Simulation summary

## Ba2MgS4Sr (No. 10)
LDA results
unit cell volume: 209.8 Å³
number of atoms in the cell: 8

## Pb3S7Zr2 (No. 139)
PBEsol results
unit cell volume (Z = 2): 587.5 Å³

## K3Cr3TiO8 (R-3m)
r2SCAN+U results
unit cell volume (hexagonal axes, 45 atoms): 571.5 Å³

## Ba2InPPd6 (No. 166)
r2SCAN results
unit cell volume (hexagonal axes, Z = 3): 670.2 Å³

## Cl2LiMg2P (No. 164)
r2SCAN+rVV10 results
unit cell volume: 129.4 Å³
number of formula units Z: 1
volume per atom: 21.56 Å³

## CsH2Ni (No. 63)
r2SCAN results
unit cell volume: 308.5 Å³
number of atoms in the cell: 16
volume per atom: 19.28 Å³

## Cl4NaTl3 (No. 160)
r2SCAN+rVV10 results
unit cell volume (hexagonal axes, 24 atoms): 709.0 Å³
volume per atom: 29.54 Å³

## cubic spinel cadmium chromite
PBE+U results
unit cell volume: 662.5 Å³
number of formula units Z: 8
volume per atom: 11.83 Å³

## HgPb2Br4 (C2/m)
r2SCAN+rVV10 results
unit cell volume (Z = 2): 504.8 Å³

## AgBiCl2S (No. 63)
r2SCAN+rVV10 results
unit cell volume: 473.8 Å³
number of formula units Z: 4

## Al7N2P4As (R3m)
r2SCAN results
unit cell volume (hexagonal axes): 745.3 Å³
number of atoms in the cell: 42
volume per atom: 17.75 Å³

## β-lithium aluminide
r2SCAN+D4 results
unit cell volume (Z = 8): 252.8 Å³

## Ga3LaO6 (No. 15)
HSE06 results
unit cell volume (Z = 4): 492.0 Å³

## ordered CaZn2Si1.5Ge0.5 (No. 38)
r2SCAN results
unit cell volume (20 atoms): 363.8 Å³

## As2Te (P-3m1)
r2SCAN+rVV10 results
unit cell volume: 224.5 Å³
number of formula units Z: 3
volume per atom: 24.94 Å³

## ordered Al0.75Ga0.25O (No. 5)
PBEsol results
unit cell volume (16 atoms): 205.1 Å³